According to r2SCAN, CoCuPdS4 (space group Imma) has a states at the Fermi level of 0.040 per eV per atom. At the r2SCAN level, AgBa2Ga4Si3 (space group P-4m2) shows a states at the Fermi level of 0.39 per eV per atom. At the r2SCAN level, Au2Mg6Rh (space group P-3m1) shows a states at the Fermi level of 0.33 per eV per atom. According to r2SCAN, Y3RhGe3 (space group C2/m) has a states at the Fermi level of 0.45 per eV per atom.